According to r2SCAN + SOC, holes in AgCuHgSe4Si in I-4 (remark: The undoped crystal's own electrons and holes change the coefficient by 10 μV/K or more up to 10¹⁸ per cm³ at 300 K, up to 10¹⁹ at 600 K and up to 10²⁰ at 900 K, and the second set's often at heavier doping and lower temperature too. Those values, of which some even have their sign reversed, hang on the gap, and on giving electrons and holes the same relaxation time. r2SCAN usually makes a gap too narrow. HSE06 gives these bands a gap of 0.80 eV) has a maximum S²σ/τ at room temperature for abs(S) ≥ 100 μV/K of 24 ×10¹⁰ W/(m K² s).

According to GGA-PBEsol, Mn3NbFe2 in P4/mmm has a bulk modulus B of 233 GPa.

According to r²SCAN, HfMgS4Sc in Imma has a ρ × λ (worst axis) of 37.5 ×10⁻¹⁶ Ω m².

At the r²SCAN level, CuF8SrZn2 in Cmmm shows a conduction-band density-of-states effective mass of 22 m0, an effective density of states in the conduction band at room temperature of 2.5e+21 cm⁻³, an energy offset of the next same-spin conduction band of 2.19 eV, an absolute energy difference between the majority- and minority-spin conduction band edges of 2.18 eV, a hole mass of 4.2 m0 and a density of states effective mass of holes of 7.2 m0.

At the r2SCAN+rVV10 level, hexagonal V2AlC(10-10) on top of hexagonal AlN(10-10) shows a minimum atom–atom distance between film and substrate of 1.87 Å and a dipole potential step across the interface of 0.442 eV.

According to r²SCAN, TiGeSe in P4/nmm has an EFG Vzz (Ti) of -2.46 ×10²¹ V/m², an EFG asymmetry parameter η at the Ti site of 0.00, a magnitude of CQ(Ti) of 14.7 MHz, a highest pure quadrupole resonance frequency of titanium of 3.15 MHz, an EFG Vzz (Ge) of -11.2 ×10²¹ V/m² and an EFG asymmetry parameter η at the Ge site of 0.00.

According to DFT-LDA, KRb3Li4Te4 in I4mm (-1.5% biaxial strain in the (001) plane, other dimensions held) has a hole effective mass (harmonic mean over directions) of 0.665 m0.

At the r2SCAN+rVV10 level, MgZnBr4 in C2/m shows an atomic volume of 25.7 A^3/atom.

At the HSE level, the neutral O interstitial in CoCrV4 in P4/mmm (simulation box of 24 atoms) shows a DOS near EF (about ±0.4 eV) of 0.598 states/eV per atom.

According to r²SCAN, SrMg2Cu2Ge2 in R-3m has a resistivity ρ at 300 K of 19.0 uOhm cm.

At the r²SCAN level, InNb3 in Cmcm shows a g(EF) of 0.58 per eV per atom.

According to HSE, N on O's site in SrBe3O4 in P-62c (site 6g at 0.33 0 0) has an E(2+/0) - E_VBM of 1.10 eV, an E_CBM - E(2+/0) of 4.62 eV, an acceptor ionization energy (0/-) of 2.66 eV and an E_CBM - E(0/-) of 3.06 eV.

At the r2SCAN+rVV10 and r2SCAN level, Ga4SSe3 in P6_3mc shows a hole Fröhlich coupling constant of 0.600, a binding energy of the hole polaron of 20 meV, a m* (hole polaron) of 0.46 m0 and an average energy of the polar longitudinal-optic modes of 34 meV.

At the r²SCAN level, a random alloy of Mn0.233Ga0.767Ni in Pm-3m shows a ΔE_mix of -12.9 meV atom⁻¹, a regular-solution interaction parameter of -0.144 eV per shared site, a net spin magnetic moment per atom of 0.55 μ_B/atom, a density of 8.64 g/cm³ and a volume in excess of the Vegard's law prediction of -0.3 %.

According to r2SCAN+rVV10, Sb2SnSr in I4/mcm has an Im ε_inter at ħω = 3 eV of 16 and an Im ε_inter at ħω = 5 eV of 7.4.

At the r²SCAN level, CaMnSn in P4/nmm shows a ratio of bulk to shear moduli (K/G) of 1.43, a P-wave velocity VP of 4.46 km/s, a transverse elastic wave velocity vt of 2.69 km/s, an average acoustic velocity of 2.97 km/s, a TD of 302 K and a minimum lattice thermal conductivity of 0.64 W/mK.

At the GGA-PBEsol level, BiGaNb2Rh2 in I-42d shows a lowest zone-center optical phonon frequency (negative if imaginary) of 83.49 1/cm.

According to r2SCAN+rVV10 with HSE06 band edges, the S vacancy in SrIn2S4 (strontium thioindate) in Fddd (32h site at (0.0, 0.09, 0.5)) (remark: further charges may be stable) has a number of unpaired electrons per defect of charge +2 of 0.00, a number of unpaired electrons per defect of charge 0 of 0.00 and a number of unpaired electrons per defect of charge -1 of 1.

According to r²SCAN, CuRhSe2 in P2_1/m has a hole band mass in a direction inclined at 8° to [100] of 1.3 m0, a hole effective mass at 8 degrees from the direction perpendicular to the ab plane of 1.9 m0 and an effective mass of holes in the b direction of 2.3 m0.

At the HSE level, Cl5NaNpTl in C2/c shows a calculated band gap of 3.58 eV.

According to r2SCAN+rVV10, a-Ti0.79Pb0.21O1.79 (remark: a learned potential made the glass) has a harmonic specific heat at 500 K of 0.562 J/(g K) and a harmonic specific heat at 600 K of 0.581 J/(g K).

At the r2SCAN+rVV10 level, amorphous lanthanum aluminum hafnium oxynitride (Al/(La+Al+Hf) = 0.14, Hf/(La+Al+Hf) = 0.05, N/(N+O) = 0.05) (remark: a learned potential made the glass) shows a density of 6.098 g/cm³, a Young's modulus of elasticity of 77.870 GPa, an average cation coordination number of 6.149, an average bond length of 2.392 Å and an energy of formation of -3.508 eV/atom.

At the r2SCAN shifted to the HSE06 gap + SOC level, BaCs2PbSb2 in Pmc2_1 shows a calculated offset of the absorption onset above the band gap of 0.31 eV, a lowest photon energy with direct absorption coefficient α_dir ≥ 10 μm⁻¹ of 1.69 eV, a direct absorption coefficient at 589 nm of 24 per μm and a limiting efficiency of a 0.5-micrometre-thick solar cell based on the direct absorption spectrum of 10.2 %.

According to r²SCAN, a (10-10)-oriented surface of Ga2Ir3Y in P6/mmm (top layer YIr, then Ga) has a WF of 3.96 eV.